First-principles data

* tetragonal Bi3O2SeSCl (space group I4mm): r²SCAN+rVV10 unit cell volume 341.9 Å³, number of formula units Z 2
* rhombohedral PbSi3Ge4 (space group R3m): rev-vdW-DF2 unit cell volume (hexagonal axes) 591.7 Å³, number of formula units Z 3
* cubic tetramanganese nitride (space group Pm-3m): PET-OMat-S (machine-learned potential) unit cell volume 52.61 Å³, number of atoms in the cell 5
* NbNiGe (space group I4/mmm): r²SCAN unit cell volume (12 atoms) 171.2 Å³